{"formula": "Al₅As₄Sb", "sg": "No. 119", "xc": "GGA-PBEsol", "remark": "doubtful", "static dielectric constant κ": 12.1}
{"formula": "a-SiN₀.₃₁₆ (ρ = 2.488 g/cm³)", "xc": "r²SCAN with HSE06's shift", "remark": "a learned potential made the glass; this method failed a lab check: refractive index", "real part of the refractive index at 633 nm": 3.476}
{"formula": "Pt₃Zn/c-BN(001) stack", "xc": "r2SCAN meta-GGA", "γ_int [J/m²]": 4.18}
{"formula": "CdCu₂GeSe₃Te", "sg": "No. 8", "xc": "r²SCAN+rVV10", "volume [Å³/atom]": 24.0}
{"formula": "C15 NbCo2", "sg": "Fd-3m", "case": "+1% biaxial strain in the (001) plane", "lab value": "unstrained NbCo2 (MgCu2 type, Fd-3m): band gap 0 eV (a metal, no gap)", "xc": "SCAN", "computed electronic band gap [eV]": 0.00}
{"formula": "As₂NiSr", "sg": "No. 63", "case": "(001) surface, spin polarisation off", "xc": "r²SCAN+rVV10", "surface formation energy [J/m²]": 0.84}
{"formula": "Te₄Ti₂Zn", "sg": "No. 227", "case": "double counting: fixed, bands: pbesol, kelvin: 600", "xc": "PBEsol+DMFT at 600 K with a fixed double counting", "magnetic-ion character at the poorer band edge in DMFT, set to 0 if gapless or if a wide band determines the gap [%]": 0.00}
{"formula": "BiCo₂Cu₂In₂Sb", "sg": "No. 1", "case": "P1 ordered phase, 67% dissimilar pairs", "xc": "SevenNet-l3i5 (machine-learned potential)", "energy difference ΔE with respect to the Pm ordered configuration [meV/atom]": -4.139}
{"formula": "Al₃AuIr₂Zr₃", "sg": "No. 189", "xc": "r2SCAN meta-GGA", "perceptual lightness L*": 80, "a* coordinate in CIELAB color space": -4, "CIELAB b*": 5, "C*_ab": 6}
{"formula": "Ta6Cr5Fe", "sg": "Immm", "xc": "r2SCAN meta-GGA", "Ta 5d PDOS at E_F (states/eV/Ta atom)": 0.35, "Cr 3d PDOS at E_F (states/eV/Cr atom)": 0.80, "Fe 3d PDOS at E_F (states/eV/Fe atom)": 0.34}
{"formula": "Rh3Ga", "sg": "P63/mmc", "xc": "DFT-LDA", "density of states N(E) averaged over approximately E_F ± 0.2 eV [states/eV per atom]": 0.781}
{"formula": "Ag₇In₂Mg₂", "sg": "No. 44", "xc": "r2SCAN meta-GGA", "NN Ag–Ag separation [angstrom]": 2.77, "shortest Mg–Ag bond length [angstrom]": 2.86, "shortest Ag–In bond length [angstrom]": 2.88}
{"formula": "TiBe12", "sg": "I4/mmm", "lab value": "bulk modulus 136 GPa (ceramic, ultrasonic velocity)", "xc": "OFR2", "B_0 [GPa]": 127}
{"formula": "ZnP2S6", "sg": "C2/c", "case": "Li on Zn's site, in the growth that favours it most", "xc": "r²SCAN with HSE06 band edges", "remark": "further charges may be stable", "formation energy at the VBM for charge state 0 [eV]": 0.82, "formation energy at the VBM for charge state -1 [eV]": 1.48}
{"formula": "Ni2GeO6", "sg": "C2/m", "case": "on the lattice of Pd2GeO6", "xc": "HSE06 hybrid DFT", "computed E_g (direct) [eV]": 2.159}
{"formula": "CuPd₂Sn₂", "sg": "No. 164", "xc": "BEEF-vdW", "wavenumber of the lowest-lying optical phonon at the Brillouin zone centre (negative if imaginary) [cm^-1]": 73.49}